First-principles data

compound & space group & case & functional & remark & result \\
\hline
Ca1 Cl3 K1 & Pm$\bar{3}$m & holes & HSE06 + SOC & - & Seebeck coefficient at 900 K (doping 1e+18 per cm³) 833 μV/K; Seebeck coefficient at 900 K (doping 1e+19 per cm³) 635 μV/K; Seebeck coefficient at 900 K (doping 1e+20 per cm³) 436 μV/K; Seebeck coefficient at 900 K (doping 1e+21 per cm³) 239 μV/K \\
RbBe2P3O10 & C2/c & electrons & r2SCAN + SOC & - & Seebeck coefficient at 900 K (doping 1e+18 per cm³) -558 μV/K; Seebeck coefficient at 900 K (doping 1e+19 per cm³) -361 μV/K; Seebeck coefficient at 900 K (doping 1e+20 per cm³) -176 μV/K \\
Ag1 Ca1 Se3 Y1 & P2$_1$/m & electrons & r2SCAN + SOC & The undoped crystal's own electrons and holes change the coefficient by 10 μV/K or more up to 10¹⁸ per cm³ at 900 K, and the second set's often at heavier doping and lower temperature too. Those values hang on the gap, and on giving electrons and holes the same relaxation time. r2SCAN usually makes a gap too narrow. HSE06 gives these bands a gap of 1.52 eV & Seebeck coefficient at 900 K (doping 1e+18 per cm³) -551 μV/K; Seebeck coefficient at 900 K (doping 1e+19 per cm³) -365 μV/K; Seebeck coefficient at 900 K (doping 1e+20 per cm³) -178 μV/K \\
monazite-type CaSO$_4$ & - & holes & HSE06 + SOC & The holes are so heavy that they may hop rather than move in bands, which the calculation assumes & Seebeck coefficient at 900 K (doping 1e+18 per cm³) 836 μV/K; Seebeck coefficient at 900 K (doping 1e+19 per cm³) 638 μV/K; Seebeck coefficient at 900 K (doping 1e+20 per cm³) 440 μV/K; Seebeck coefficient at 900 K (doping 1e+21 per cm³) 241 μV/K \\
PdPS & Pbcn & electrons & HSE06 + SOC & - & Seebeck coefficient at 900 K (doping 1e+18 per cm³) -726 μV/K; Seebeck coefficient at 900 K (doping 1e+19 per cm³) -528 μV/K; Seebeck coefficient at 900 K (doping 1e+20 per cm³) -330 μV/K; Seebeck coefficient at 900 K (doping 1e+21 per cm³) -144 μV/K \\
Ge1 Na2 Zn1 & Cmcm & holes & r2SCAN + SOC & The undoped crystal's own electrons and holes change the coefficient by 10 μV/K or more up to 10²⁰ per cm³ at 300 K, up to 10²⁰ at 600 K and up to 10²⁰ at 900 K, and the second set's often at heavier doping and lower temperature too. Those values, of which some even have their sign reversed, hang on the overlap, and on giving electrons and holes the same relaxation time. r2SCAN can close a real gap. HSE06 gives these bands no gap & Seebeck coefficient at 900 K (doping 1e+18 per cm³) -52 μV/K; Seebeck coefficient at 900 K (doping 1e+19 per cm³) -49 μV/K; Seebeck coefficient at 900 K (doping 1e+20 per cm³) -21 μV/K; Seebeck coefficient at 900 K (doping 1e+21 per cm³) 87 μV/K \\
RbSn2Cl5 & I4/mcm & electrons & r2SCAN + SOC & - & Seebeck coefficient at 900 K (doping 1e+18 per cm³) -676 μV/K; Seebeck coefficient at 900 K (doping 1e+19 per cm³) -478 μV/K; Seebeck coefficient at 900 K (doping 1e+20 per cm³) -287 μV/K; Seebeck coefficient at 900 K (doping 1e+21 per cm³) -137 μV/K \\
HgCrO4 & Cmcm & holes & HSE06 + SOC & - & Seebeck coefficient at 900 K (doping 1e+18 per cm³) 776 μV/K; Seebeck coefficient at 900 K (doping 1e+19 per cm³) 578 μV/K; Seebeck coefficient at 900 K (doping 1e+20 per cm³) 382 μV/K; Seebeck coefficient at 900 K (doping 1e+21 per cm³) 202 μV/K \\